DFT results

We ran DFT-HSE06 on Zn2SnSiO6 (R3) and found that its lowest optical phonon at the zone centre (negative if imaginary) is 114.4 cm⁻¹.
We ran DFT-r2SCAN on BaZrO3 (I4/mcm) (under +1.5% shear between [110] and [001]) and found that its energy relative to the unstrained cell is 0.922 meV/atom and its shear stress is 1.334 GPa.
When ReBr4 (C2/m) is calculated with r2SCAN+rVV10, the mean Bader basin volume (Re) is 14.4 Å³ and the mean Bader basin volume (Br) is 29.8 Å³.
We ran PET-MAD-S 1.6 (machine-learned potential) on Pd2Cu3In (P-62m) and found that its lowest optical phonon at the zone centre (negative if imaginary) is 63.36 cm⁻¹.
When Sr5Si3 (I4/mcm) is calculated with DFT-r2SCAN, the bulk modulus is 34 GPa.
When the (0 0 1) surface plane of LaFeSi2 (Cmcm) (8.0 Å thick layer) is calculated with DFT-PBEsol, the net moment is 0.34 μB/atom.
When Fe4CoAl5 (P4/mmm) is calculated with DFT-r2SCAN, the largest atomic moment is 2.47 μB, the magnetisation is 0.00 T, the size of the spin polarisation at Fermi level is 0.00 % and the lead of parallel spins over the best other order is -59.5 meV per magnetic atom.
We ran DFT-PBEsol on CaCu2O2 (I41/amd) and found that its static permittivity is 22.8.